DFT results

formula; symmetry; system; theory; result
MgMnF5; P-1, triclinic; T/K = 300; r2SCAN+U; "frequency at which the normalised accumulated lattice thermal conductivity for 100 nm crystallites reaches 50% 85 1/cm; frequency at which the normalised accumulated lattice thermal conductivity for 100 nm crystallites reaches 90% 313 1/cm"
LiAlSe2; Pna21, orthorhombic; T/K = 300; r2SCAN; "frequency at which the normalised accumulated lattice thermal conductivity for 100 nm crystallites reaches 50% 54 1/cm; frequency at which the normalised accumulated lattice thermal conductivity for 100 nm crystallites reaches 90% 116 1/cm"
La2Br5; P21/m; at 600 K; r2SCAN+rVV10; "frequency at which the normalised accumulated lattice thermal conductivity for 100 nm crystallites reaches 50% 34 1/cm; frequency at which the normalised accumulated lattice thermal conductivity for 100 nm crystallites reaches 90% 92 1/cm"
MgZrPt2Bi2; I-42d, tetragonal; T/K = 600; r2SCAN; "frequency at which the normalised accumulated lattice thermal conductivity for 100 nm crystallites reaches 50% 43 1/cm; frequency at which the normalised accumulated lattice thermal conductivity for 100 nm crystallites reaches 90% 80 1/cm"
AgSbTeO6; P-31c, trigonal; T/K = 300; r2SCAN; "frequency at which the normalised accumulated lattice thermal conductivity for 100 nm crystallites reaches 50% 118 1/cm; frequency at which the normalised accumulated lattice thermal conductivity for 100 nm crystallites reaches 90% 303 1/cm"
Rb2Zr3OF12; R-3m, rhombohedral; T/K = 600; r2SCAN; "frequency at which the normalised accumulated lattice thermal conductivity for 100 nm crystallites reaches 50% 68 1/cm; frequency at which the normalised accumulated lattice thermal conductivity for 100 nm crystallites reaches 90% 285 1/cm"
K2CuVS4; Fddd, orthorhombic; T/K = 300; r2SCAN+rVV10; "frequency at which the normalised accumulated lattice thermal conductivity for 100 nm crystallites reaches 50% 52 1/cm; frequency at which the normalised accumulated lattice thermal conductivity for 100 nm crystallites reaches 90% 156 1/cm"
ErVO4; I41/a, tetragonal; T/K = 300; r2SCAN; "frequency at which the normalised accumulated lattice thermal conductivity for 100 nm crystallites reaches 50% 82 1/cm; frequency at which the normalised accumulated lattice thermal conductivity for 100 nm crystallites reaches 90% 297 1/cm"
Co2FeSnO6; R3, rhombohedral; T/K = 300; r2SCAN+U; "frequency at which the normalised accumulated lattice thermal conductivity for 100 nm crystallites reaches 50% 101 1/cm; frequency at which the normalised accumulated lattice thermal conductivity for 100 nm crystallites reaches 90% 219 1/cm"
Cu2CdGeTe3Se; Cm, monoclinic; T/K = 300; r2SCAN+rVV10; "frequency at which the normalised accumulated lattice thermal conductivity for 100 nm crystallites reaches 50% 39 1/cm; frequency at which the normalised accumulated lattice thermal conductivity for 100 nm crystallites reaches 90% 93 1/cm"
Al3O3N; Pnma, orthorhombic; T/K = 600; r2SCAN; "frequency at which the normalised accumulated lattice thermal conductivity for 100 nm crystallites reaches 50% 171 1/cm; frequency at which the normalised accumulated lattice thermal conductivity for 100 nm crystallites reaches 90% 413 1/cm"
YI3; R-3, rhombohedral; T/K = 300; r2SCAN+rVV10; "frequency at which the normalised accumulated lattice thermal conductivity for 100 nm crystallites reaches 50% 27 1/cm; frequency at which the normalised accumulated lattice thermal conductivity for 100 nm crystallites reaches 90% 72 1/cm"
TmCrO3; Pnma; at 300 K; r2SCAN+U; "frequency at which the normalised accumulated lattice thermal conductivity for 100 nm crystallites reaches 50% 78 1/cm; frequency at which the normalised accumulated lattice thermal conductivity for 100 nm crystallites reaches 90% 308 1/cm"
SrSi2O5; Cmce, orthorhombic; T/K = 300; r2SCAN; "frequency at which the normalised accumulated lattice thermal conductivity for 100 nm crystallites reaches 50% 128 1/cm; frequency at which the normalised accumulated lattice thermal conductivity for 100 nm crystallites reaches 90% 424 1/cm"
La3CoO6; Cmc21, orthorhombic; T/K = 300; r2SCAN+U; "frequency at which the normalised accumulated lattice thermal conductivity for 100 nm crystallites reaches 50% 54 1/cm; frequency at which the normalised accumulated lattice thermal conductivity for 100 nm crystallites reaches 90% 204 1/cm"
Na2TeO3; P21/c, monoclinic; T/K = 300; r2SCAN; "frequency at which the normalised accumulated lattice thermal conductivity for 100 nm crystallites reaches 50% 54 1/cm; frequency at which the normalised accumulated lattice thermal conductivity for 100 nm crystallites reaches 90% 154 1/cm"
LaAlO3; Cmcm, orthorhombic; T/K = 600; r2SCAN; "frequency at which the normalised accumulated lattice thermal conductivity for 100 nm crystallites reaches 50% 63 1/cm; frequency at which the normalised accumulated lattice thermal conductivity for 100 nm crystallites reaches 90% 385 1/cm"
AuSbTe; C2/c, monoclinic; T/K = 300; r2SCAN+rVV10; "frequency at which the normalised accumulated lattice thermal conductivity for 100 nm crystallites reaches 50% 36 1/cm; frequency at which the normalised accumulated lattice thermal conductivity for 100 nm crystallites reaches 90% 61 1/cm"
Ba2MnHfSe5; Cmc21, orthorhombic; T/K = 300; r2SCAN+rVV10; "frequency at which the normalised accumulated lattice thermal conductivity for 100 nm crystallites reaches 50% 38 1/cm; frequency at which the normalised accumulated lattice thermal conductivity for 100 nm crystallites reaches 90% 94 1/cm"
Ba2SrO3; Fddd, orthorhombic; T/K = 300; r2SCAN; "frequency at which the normalised accumulated lattice thermal conductivity for 100 nm crystallites reaches 50% 54 1/cm; frequency at which the normalised accumulated lattice thermal conductivity for 100 nm crystallites reaches 90% 298 1/cm"
post-perovskite CaPtO3; -; T/K = 300; r2SCAN; "frequency at which the normalised accumulated lattice thermal conductivity for 100 nm crystallites reaches 50% 133 1/cm; frequency at which the normalised accumulated lattice thermal conductivity for 100 nm crystallites reaches 90% 321 1/cm"
spinel MnCr2S4; Fd-3m; at 600 K; r2SCAN; "frequency at which the normalised accumulated lattice thermal conductivity for 100 nm crystallites reaches 50% 79 1/cm; frequency at which the normalised accumulated lattice thermal conductivity for 100 nm crystallites reaches 90% 193 1/cm"
Bi2AlCrO6; R3, rhombohedral; T/K = 300; r2SCAN+U; "frequency at which the normalised accumulated lattice thermal conductivity for 100 nm crystallites reaches 50% 65 1/cm; frequency at which the normalised accumulated lattice thermal conductivity for 100 nm crystallites reaches 90% 269 1/cm"
LaBiO4; P21/c, monoclinic; T/K = 300; r2SCAN; "frequency at which the normalised accumulated lattice thermal conductivity for 100 nm crystallites reaches 50% 62 1/cm; frequency at which the normalised accumulated lattice thermal conductivity for 100 nm crystallites reaches 90% 171 1/cm"
Rb2Mn3Se4; Ibam, orthorhombic; T/K = 300; r2SCAN+rVV10; "frequency at which the normalised accumulated lattice thermal conductivity for 100 nm crystallites reaches 50% 44 1/cm; frequency at which the normalised accumulated lattice thermal conductivity for 100 nm crystallites reaches 90% 134 1/cm"
Mo(PO4)F; C2/m; at 300 K; r2SCAN+U; "frequency at which the normalised accumulated lattice thermal conductivity for 100 nm crystallites reaches 50% 84 1/cm; frequency at which the normalised accumulated lattice thermal conductivity for 100 nm crystallites reaches 90% 230 1/cm"
CaNiP4O12; C2/c, monoclinic; T/K = 300; r2SCAN+U; frequency at which the normalised accumulated lattice thermal conductivity for 100 nm crystallites reaches 50% 67 1/cm
SrMgB2O5; P21/c, monoclinic; T/K = 300; r2SCAN; "frequency at which the normalised accumulated lattice thermal conductivity for 100 nm crystallites reaches 50% 66 1/cm; frequency at which the normalised accumulated lattice thermal conductivity for 100 nm crystallites reaches 90% 245 1/cm"
Ba3SiS5; Pnma, orthorhombic; T/K = 600; r2SCAN+rVV10; "frequency at which the normalised accumulated lattice thermal conductivity for 100 nm crystallites reaches 50% 36 1/cm; frequency at which the normalised accumulated lattice thermal conductivity for 100 nm crystallites reaches 90% 96 1/cm"
rutile SnO2; -; T/K = 600; r2SCAN; "frequency at which the normalised accumulated lattice thermal conductivity for 100 nm crystallites reaches 50% 132 1/cm; frequency at which the normalised accumulated lattice thermal conductivity for 100 nm crystallites reaches 90% 278 1/cm"
TaTe4; P4/ncc, tetragonal; T/K = 600; r2SCAN+rVV10; "frequency at which the normalised accumulated lattice thermal conductivity for 100 nm crystallites reaches 50% 34 1/cm; frequency at which the normalised accumulated lattice thermal conductivity for 100 nm crystallites reaches 90% 71 1/cm"
Zn2MnSbO6; P1, triclinic; T/K = 600; r2SCAN+U; "frequency at which the normalised accumulated lattice thermal conductivity for 100 nm crystallites reaches 50% 72 1/cm; frequency at which the normalised accumulated lattice thermal conductivity for 100 nm crystallites reaches 90% 258 1/cm"